Calculations on YBiO4 [P2/c] (at 300 K) with DFT-r2SCAN yield an a-axis phonon thermal conductivity κ_ph of 4.2 W m-1 K-1, a b-direction phonon thermal conductivity k_ph of 2.7 W m-1 K-1 and a phonon thermal conductivity parallel to c of 3.7 W m-1 K-1. With DFT-r2SCAN, we obtain for FeSi2Y [Cmcm, No. 63] a wavenumber of the lowest optical phonon at the Γ point of 86 cm⁻¹ and a maximum zone-center phonon frequency without the nonanalytic correction of 448 cm⁻¹. Calculations on CePaN2Te [I4mm] with DFT-r2SCAN yield an absolute value of the spin moment μ_S at the Ce site (SOC included) of 0.82 μ_B and a total spin magnetic moment with spin-orbit coupling of 0.97 μB per formula unit. With DFT-r2SCAN, we obtain for AlCoIrY2 [Imm2, No. 44] a lightness in the CIE L*a*b* color space of 77, an a* coordinate in CIELAB color space of 2, a b* of 3 and a C*_ab of 3. Calculations on CoGaRhS4 [P4_122, No. 91] with DFT-r2SCAN yield a cobalt electric field gradient (V_zz) of -2.52 ×10²¹ V/m², a η_Q(Co) of 0.42, an abs(C_Q) for Co of 25.6 MHz, a highest pure quadrupole resonance frequency of cobalt of 5.39 MHz, a gallium electric field gradient (V_zz) of -1.08 ×10²¹ V/m² and a η_Q(Ga) of 0.95. With GAM, we obtain for GaO4V [I-4, No. 82] (under 4 GPa pressure) a computed E_gap of 3.0 eV. With r2SCAN+rVV10, we obtain for AuEuSbSr [F-43m, No. 216] a hole effective density of states (Nv) at room temperature of 5.6e+19 per cm³, a valence-band separation E_v1 − E_v2 within the VBM spin channel of 0.28 eV and an energy offset to the valence-band maximum of the other spin channel of 0.50 eV. With r2SCAN+SOC, we obtain for Al2SeSi [I-42d, No. 122] an intrinsic carrier concentration at 900 K of 2.1e+16 per cm³.